When tetragonal AuPt3Pd12 (P4/mmm) is calculated with r2SCAN with spin–orbit coupling, the Au orbital moment for magnetization along the c axis is 0.030 μB and the orbital contribution to the Au magnetic moment with spins oriented along the a axis is 0.027 μB.

We ran HSE06 hybrid DFT on rhombohedral Bi3AsTe6 (R3m) and found that its calculated E_g is 0.65 eV.

When the SrHfO3/SrSnO3 heterojunction on SrSnO3(001) is calculated with a dielectric-dependent hybrid with spin–orbit coupling, the valence band offset of SrHfO3 with respect to SrSnO3 is 0.148 eV, the calculated E_g(SrHfO3) is 6.391 eV and the calculated E_g(SrSnO3) is 4.281 eV.

We ran r2SCAN meta-GGA on the (103) face of tetragonal Ir2SrAs2 (I4/mmm) (Ir termination above As) and found that its surface energy per unit area is 0.63 J m-2.

When orthorhombic SiSeS (Cmmm) (for T = 300 K) is calculated with r2SCAN+rVV10, the median heat-carrier speed in the most thermally conductive direction is 3.2 km/s and the median phonon lifetime (heat-carrying modes, κ_max direction) is 7.0 ps.

When trigonal Zn2BeSe2Te (P3m1) (+2.25% biaxial strain parallel to (10-10)) is calculated with TM, the hole eff. mass (directional harmonic avg.) is 0.320 m_0.

We ran HSE06 hybrid DFT on monoclinic CsCrP2O8 (C2/m) and found that its maximum absolute local magnetic moment on Cr (atomic-sphere integration) is 1.31 μB.

When Rh2ZnPdBi8 (I4/mmm) is calculated with PET-OMat-S (machine-learned potential), the cell volume per atom is 26.7 Å³ per atom.

When I4/mmm MoSi2(110) on P-4m2 AlInP2(100) [zincblende (110)] is calculated with r2SCAN+rVV10 with HSE06 band edges (remark: this method failed a lab check: a barrier's change between two metals on one substrate), the Φ_Bn is 1.02 eV and the Φ_Bp is 1.17 eV.

We ran r2SCAN meta-GGA on ZnSc4Se2S (P2/m) and found that its electron occupation of the 3p subshell per sulfur atom is 4.8 and its occupied S 3p band centre relative to E_F is -5.20 eV.

When trigonal Pd2TlS3 (P-3m1) is calculated with r2SCAN meta-GGA, the mean Tl Bader volume is 27.9 Å3, the mean Pd Bader volume is 16.1 Å3 and the mean S Bader volume is 23.3 Å3.

We ran r2SCAN+rVV10 on the (40-1) surface of Mn2TaSe6 (C2/m) (ending in Se over MnSe) and found that its electron work function is 5.32 eV.

When cubic MnKRbF6 (F-43m) (ferromagnetic alignment) is calculated with GGA-PBEsol, the cell volume per atom is 16.0 Å³ per atom.

We ran r2SCAN+rVV10 with HSE06 band edges on F on Se's site in CaAg2SiSe4 (I222) and found that its charge-state transition level (+/-) referenced to the VBM is 0.22 eV and its charge-state transition level (+/-) under the CBM is 0.59 eV.

We ran r2SCAN+rVV10 on monoclinic C11H14BrKN4O2Pt (C2/m) (remark: elastically unstable) and found that its stiffness coefficient c46 is 2.1 GPa.

When rhombohedral PdNiF6 (R-3) (for T = 600 K) is calculated with r2SCAN+U, the a-axis lattice thermal conductivity of a single 100 nm grain is 4.2 W/m-K, the phonon thermal conductivity in the b direction inside one 100 nm grain is 4.2 W/m-K and the c-axis κ_ph within one 100 nm crystallite is 5.9 W/m-K.